Fd-3m LaRu2(111) on C2/m Ga4GeO8(20-1) was studied in r2SCAN+rVV10 with HSE06 band edges (remark: this method failed a lab check: a barrier's change between two metals on one substrate), where its barrier height Φ$_{Bn}$ equals 0.265 eV and its barrier height Φ$_{Bp}$ equals 3.98 eV.